DFT results

HSE gives B3Ca4O10Tb in Cm, no. 8 (remark: 4f levels left out) a calculated Eg^dir of 6.21 eV. r²SCAN gives I6NbO18Rb2 in R-3, no. 148 a calculated Eg^dir of 0.44 eV and a calculated Eg^SOC of 0.42 eV. HSE predicts that Co5Li4O12Sn in C2/m, no. 12 has a calculated Eg^dir of 2.81 eV and a calculated Eg^SOC of 2.77 eV. HSE gives Cd(NO3)(OH)·H2O in Pbca, no. 61 a calculated Eg^dir of 5.21 eV and a calculated Eg^SOC of 5.21 eV. HSE gives FeB2 in Pnma a calculated Eg^dir of 1.40 eV and a calculated Eg^SOC of 1.18 eV. HSE gives Ga2Se3 in P-3m1 a calculated Eg^dir of 0.66 eV. Measurements on Ga2Se3 (α, sphalerite, F-43m) find a smallest direct gap of 2.1 eV. r²SCAN+U gives KCr(PO4)F in Pna21 a calculated Eg^dir of 2.88 eV. HSE predicts that Ga3Na3O12Te2 in Ia-3d, no. 230 has a calculated Eg^dir of 4.00 eV. r²SCAN0 gives rock salt CaTe in Fm-3m, no. 225 a calculated Eg^dir of 4.50 eV. HSE gives Li4Ca4Sb3As in Pmn21 a calculated Eg^dir of 1.33 eV and a calculated Eg^SOC of 1.19 eV. HSE predicts that BiLaO3 in R3c, no. 161 has a calculated Eg^dir of 4.62 eV, a calculated Eg^SOC of 4.14 eV, a density ρ of 7.37 g/cc and an energy relative to the most stable decomposition products of 89 meV/atom. HSE gives Ba6Cu3N5 in P42mc, no. 105 a calculated Eg^dir of 1.53 eV and a calculated Eg^SOC of 1.29 eV. r²SCAN+rVV10 gives BaCsSe4V in P21/m, no. 11 a calculated Eg^dir of 1.41 eV. LC-ωPBE gives tetragonal BaTiO3 in P4mm (on the r2SCAN structure) a calculated Eg^dir of 8.95 eV. Experiment gives BaTiO3 (P4mm) a smallest direct gap of 3.13 eV (tetragonal, single crystal, 298 K, from k^2 extrapolation, optical absorption edge). HSE predicts that As3Ba2 in P21/c, no. 14 has a calculated Eg^dir of 1.28 eV and a calculated Eg^SOC of 1.18 eV. HSE gives BiNO4 in Pcca, no. 54 a calculated Eg^dir of 4.13 eV, a calculated Eg^SOC of 3.43 eV and a calculated lowest direct bandgap including spin-orbit interaction of 3.45 eV. HSE gives Al2Te4Zn in Fd-3m, no. 227 a calculated Eg^dir of 1.39 eV, a calculated Eg^SOC of 0.92 eV and a calculated lowest direct bandgap including spin-orbit interaction of 0.97 eV. HSE gives Cu2O2STeY2 in P4mm, no. 99 a calculated Eg^dir of 1.95 eV, a calculated Eg^SOC of 1.76 eV and a calculated lowest direct bandgap including spin-orbit interaction of 1.76 eV. GW (G0W0@r²SCAN) gives AgGaMg2Te4 in I-42m, no. 121 a calculated Eg^dir of 2.57 eV, a renormalisation factor Z at the valence-band maximum of 0.77, a quasiparticle renormalization factor Z at the CBM of 0.79, a calculated Eg^SOC of 2.37 eV and a calculated lowest direct bandgap including spin-orbit interaction of 2.37 eV. r²SCAN+rVV10 predicts that BeTe in Pnnm has a calculated Eg^dir of 2.47 eV. In experiments on BeTe (zinc blende, F-43m), the smallest direct gap is 4.1 eV (300 K, optical reflection). B3LYP gives monoclinic Ga2O3 (r²SCAN-relaxed geometry) a calculated Eg^dir of 4.51 eV. In experiments on it, the smallest direct gap is 4.9 eV (β, ARPES). HSE gives stannite BeCu2S4Sn a calculated Eg^dir of 1.29 eV, a density ρ of 4.30 g/cc and an energy relative to the most stable decomposition products of 8 meV/atom. r²SCAN predicts that CaB4S7 in Pmn21 has a calculated Eg^dir of 3.14 eV. HSE predicts that HgCdS2 in P-4m2 has a calculated Eg^dir of 1.23 eV, a calculated Eg^SOC of 1.22 eV and a calculated lowest direct bandgap including spin-orbit interaction of 1.22 eV.